CoGaAlO4 (P4122) was studied in r2SCAN+U, where its 50 K vibrational entropy equals 2.8 J/(mol K), its 100 K vibrational entropy equals 17.5 J/(mol K), its 200 K vibrational entropy equals 61.6 J/(mol K), its 298 K vibrational entropy equals 105.0 J/(mol K), its 600 K vibrational entropy equals 205.8 J/(mol K) and its 1000 K vibrational entropy equals 290.5 J/(mol K).
Within DFT-r2SCAN, PbZrO3 (Cm) is found to have a 50 K vibrational entropy of 21.0 J/(mol K), a 100 K vibrational entropy of 49.5 J/(mol K), a 200 K vibrational entropy of 100.0 J/(mol K), a 298 K vibrational entropy of 139.0 J/(mol K), a 600 K vibrational entropy of 217.5 J/(mol K) and a 1000 K vibrational entropy of 279.5 J/(mol K).